formula & symmetry & system & method & remark & result \\
\hline
monoclinic Bi2Sb2Se3Te3 & No. 12 & two-dimensional crystal, 1-layer slab & PBEsol+D3 & doubtful: it includes the strain energy of another functional's geometry & energy of cleavage 0.5 J m⁻² \\
cubic Li-Ca-Ag compound LiCa2Ag & No. 225 & - & r²SCAN & - & ΔEf -0.1 eV/atom \\